Computed values

L12 Zn$_3$Nb (space group No. 221) by r²SCAN -> one-dimensional rms displacement of Nb atoms at 298 K 0.059 Å, one-dimensional rms displacement of Zn atoms at 298 K 0.078 Å
orthorhombic ScY$_3$O$_6$ (space group No. 36) by r²SCAN -> one-dimensional rms displacement of Y atoms at 298 K 0.067 Å, one-dimensional rms displacement of Sc atoms at 298 K 0.069 Å, one-dimensional rms displacement of O atoms at 298 K 0.080 Å
Hf6Co16Si7 (space group Fm-3m) by r²SCAN -> one-dimensional rms displacement of Hf atoms at 298 K 0.059 Å, one-dimensional rms displacement of Co atoms at 298 K 0.058 Å, one-dimensional rms displacement of Si atoms at 298 K 0.062 Å
monoclinic Cs$_2$SiS$_3$ (space group No. 12) by r²SCAN+rVV10 -> one-dimensional rms displacement of Cs atoms at 298 K 0.168 Å, one-dimensional rms displacement of Si atoms at 298 K 0.129 Å, one-dimensional rms displacement of S atoms at 298 K 0.159 Å